Calculated properties

When LuOI (P4/nmm, #129) is calculated with r²SCAN+rVV10, the vibrational free energy F_vib at T = 50 K is 40 meV atom⁻¹, the vibrational free energy F_vib at T = 100 K is 35 meV atom⁻¹, the vibrational free energy F_vib at T = 200 K is 15 meV atom⁻¹, the vibrational free energy F_vib at T = 298 K is -16 meV atom⁻¹, the vibrational free energy F_vib at T = 600 K is -149 meV atom⁻¹ and the vibrational free energy F_vib at T = 1000 K is -383 meV atom⁻¹.